Compound	Space group	Functional	Result
FeNi₂ClBr₅	P3m1	rVV10	cell volume (9 atoms) 211.7 Å³; volume per atom 23.52 Å³
Al₆Ca	P4₂/mnm	DFT-r2SCAN	unit-cell volume 270.6 Å³; number of atoms in the cell 14
TiZrHfSiO₈	I4̄	MACE-MPA-0 (machine-learned potential)	volume of the unit cell (24 atoms) 254.4 Å³; volume per atom 10.60 Å³
TaNbCrN3	Imm2	DFT-PBEsol	cell volume 119.0 Å³; number of formula units Z 2
ordered NiGe₀.₂₅Si₀.₇₅	Pm	PET-OMat-S (machine-learned potential)	unit cell volume 99.98 Å³; number of atoms in the cell 8
Al₃InAs₃Sb	Cm	DFT-HSE06	cell volume V 412.5 Å³; number of atoms in the cell 16
Cr23C6	Fm-3m	DFT-r2SCAN	unit cell volume (116 atoms) 1231 Å³
NiRuMoW	Pmm2	MACE-MPA-0 (machine-learned potential)	conventional cell volume 56.52 Å³; number of atoms in the cell 4
BiScO₂S	I4mm	DFT-PBEsol	volume of the unit cell 154.5 Å³; number of formula units Z 2
Ba2BiNbO6	P4/mmm	r2SCAN+D3(BJ)-ATM	unit cell volume 156.9 Å³; number of formula units Z 1; volume per atom 15.69 Å³
ZnTi₄C₂S	P6̄m2	DFT-PBEsol	volume of the conventional unit cell (Z = 1) 102.3 Å³
AgLiGeO₃	Pmm2	DFT-PBE	cell volume V (12 atoms) 168.3 Å³